Simulation summary

With r2SCAN+U, we obtain for Cs₂CoF₆ (space group Fm-3m) a root-mean-square displacement of Cs along one axis at 298 K of 0.154 Å, a root-mean-square displacement of Co along one axis at 298 K of 0.135 Å and a root-mean-square displacement of F along one axis at 298 K of 0.165 Å. Calculations on a random alloy of Ca0.892Sr0.108O (space group Fm-3m) with HSE06 yield a calculated SOC-corrected band gap of 5.22 eV, a calculated minimum direct energy gap of 5.58 eV and a calculated band gap bowing parameter of 0.25 eV. With r2SCAN, we obtain for calcite (CaCO₃) a distance between the nearest carbon and oxygen atoms of 1.29 Å and a distance between the nearest calcium and oxygen atoms of 2.36 Å. Calculations on La3Sn7 (space group Cmmm) with r2SCAN yield a CIE L* of 81, a color coordinate a* of 3, a CIELAB b* (+ yellow, − blue) of 0.00 and a CIELAB chroma of 3. Calculations on Mg₃Rh₄Sn (space group R-3m) with r2SCAN yield a Rh 4d projected DOS at the Fermi level (states/eV per Rh atom) of 0.43, a Sn 5s projected DOS at the Fermi level (states/eV per Sn atom) of 0.035 and a Sn 5p projected DOS at the Fermi level (states/eV per Sn atom) of 0.23. Calculations on IrZnSn₄ (space group C2/m) with r2SCAN yield a ρλ along the worst axis of 35.6 ×10⁻¹⁶ Ω m². Calculations on CuAu₆Zn₅ (space group Cmmm) with r2SCAN yield an interband ε2 at 3 eV of 11 and an interband ε2 at 5 eV of 4.4. With HSE06, we obtain for Ta₂NbSe₂S₄ (space group Cm) a calculated minimum direct energy gap of 0.77 eV. With r2SCAN with HSE06 band edges, we obtain for the S self-interstitial (Sᵢ) in PrHo₃S₆ (space group P2₁/m) (in the growth that favours it most) (remark: further charges may be stable) a formation energy in the 0 charge state with the Fermi level at the valence band maximum of 1.10 eV, a formation energy in the -1 charge state with the Fermi level at the valence band maximum of 3.54 eV and a formation energy in the -2 charge state with the Fermi level at the valence band maximum of 5.32 eV. With r2SCAN+U, we obtain for TiTaVO₆ (space group I4₁md) an E_f of -3.07 eV atom⁻¹. Calculations on CuAl (space group Cmcm) with r2SCAN yield a bulk elastic modulus of 128 GPa. Calculations on Ga₅As₂PS₃ (space group Pmm2) with r2SCAN (remark: signs depend on the cell's orientation) yield an electronic contribution to the Pockels coefficient r51 of -2.33 pm/V, an electronic contribution to the Pockels coefficient r23 of 2.43 pm/V, an electronic contribution to the Pockels coefficient r13 of -2.27 pm/V, an electronic contribution to the Pockels coefficient r42 of 2.36 pm/V and an electronic contribution to the Pockels coefficient r33 of -0.25 pm/V. With SG4, we obtain for HgTe (space group F-43m) (+2% uniaxial strain along [111]) a lowest q = 0 optical phonon frequency ν_opt (minus sign if imaginary) of 106.2 cm⁻¹. Calculations on Ca₂AuZn₇ (space group P-4m2) with r2SCAN yield a DOS at EF with SOC of 0.45 per eV per atom. With B3PW91, we obtain for ordered GaSbTe₂.₅Se₀.₅ (space group Cm) a calculated lowest direct bandgap of 1.479 eV. Calculations on spiroffite-type Co₂Te₃O₈ with r2SCAN+U yield a root-mean-square displacement of Co along one axis at 0 K of 0.042 Å, a root-mean-square displacement of Te along one axis at 0 K of 0.035 Å and a root-mean-square displacement of O along one axis at 0 K of 0.060 Å.